First-principles data

| Compound | Space group | Theory | Volume [Å³ per atom] |
|---|---|---|---|
| Rb₂KNpF₆ | P2₁/c | DFT-r2SCAN | 21 |
| RbLiIrCl₆ | P3̄1m | DFT-PBEsol | 26 |
| CdPb₄Se₅ | I4/mmm | DFT-PBEsol | 27 |
| Ag₅Cl₇ | P1̄ | r²SCAN+rVV10 | 22 |
| CaIr₄Zn₈ | I4/mmm | DFT-r2SCAN | 16 |
| KCeGeS4 | P21 | r²SCAN+rVV10 | 26 |
| Zn₃HfSe₂Br₆ | P2₁/c | PET-OMat-S (machine-learned potential) | 29 |
| Mg₈RuSn₂ | Immm | DFT-r2SCAN | 21 |